With DFT-HSE06, we obtain for Cu2 Ga1 Zr1 [Fm-3m, cubic] a volume of the conventional unit cell (Z = 4) of 239.2 Å³ and a volume per atom of 14.95 Å³.
With PW91, we obtain for Sr2TiSnO6 [P4/mmm] a cell volume of 131.7 Å³ and a number of atoms in the cell of 10.